crystal; symmetry; lab value; theory; result
LaCo5Zn7; Imm2; -; DFT-r2SCAN; "μ_0M 0.45 T; spin polarization P at the Fermi energy 9 %"
Cs3AcF7; Cm; -; DFT-r2SCAN; μ_0M 0.041 T
Cr2Pt6B; Fm-3m; -; DFT-r2SCAN; "μ_0M 0.67 T; spin polarization P at the Fermi energy 61 %"
Li4AlIrO6; C2; -; DFT-r2SCAN; "μ_0M 0.23 T; spin polarization P at the Fermi energy -100 %"
RbNp2Cl8; P-1; -; r2SCAN+U; "μ_0M 0.28 T; spin polarization P at the Fermi energy 100 %"
V4O7; P-1; -; r2SCAN+U; μ_0M 0.63 T
PaHBrCl; R3m; -; r2SCAN+rVV10; "μ_0M 0.26 T; spin polarization P at the Fermi energy 100 %"
Mn3O4; I41/amd; saturation magnetisation 0.274 T (body-centred tetragonal, 0 K); r2SCAN+U; "μ_0M 0.00 T; magnetic energy difference ΔE = E_other − E_FM (lowest-energy other order) -44 meV per magnetic atom"
Ca5Ga2Al; I4/mcm; -; DFT-r2SCAN; "μ_0M 0.006 T; spin polarization P at the Fermi energy 9 %"
KLiWF6; C2/c; -; r2SCAN+U; μ_0M 0.17 T
Pu3Si2; P21/c; -; DFT-r2SCAN; "μ_0M 1.69 T; spin polarization P at the Fermi energy 88 %"
Fe2Ni3Pt; C2/m; -; DFT-r2SCAN; "μ_0M 1.40 T; spin polarization P at the Fermi energy -58 %"
AgNi3O2F6; P-3m1; -; r2SCAN+U; "μ_0M 0.23 T; spin polarization P at the Fermi energy 100 %"
CoMnSc2O6; P21/c; -; r2SCAN+U; μ_0M 0.70 T
Na5CrBr8; Cmmm; -; r2SCAN+U+rVV10; μ_0M 0.090 T
Fe3Rh5; Cmmm; -; DFT-r2SCAN; "μ_0M 1.43 T; spin polarization P at the Fermi energy 21 %"
K5Pu3O12; P-62m; -; DFT-r2SCAN; "μ_0M 0.17 T; spin polarization P at the Fermi energy 100 %"
Fr3Pu2Cl8; P-1; -; r2SCAN+rVV10; μ_0M 0.27 T
Rb4LiF6; Cc; -; DFT-r2SCAN; μ_0M 0.049 T
V3Co7; C2/m; -; DFT-r2SCAN; "μ_0M 0.35 T; spin polarization P at the Fermi energy -40 %"
V2MoAl; Ama2; -; DFT-r2SCAN; "μ_0M 0.20 T; spin polarization P at the Fermi energy -44 %"
WNi8; I4/mmm; -; DFT-r2SCAN; "μ_0M 0.19 T; spin polarization P at the Fermi energy -54 %"
Mn3CoRh12; P4/mmm; -; DFT-r2SCAN; "μ_0M 0.003 T; spin polarization P at the Fermi energy -13 %"
Ta2FeCo; Amm2; -; DFT-r2SCAN; "μ_0M 0.023 T; spin polarization P at the Fermi energy 2 %"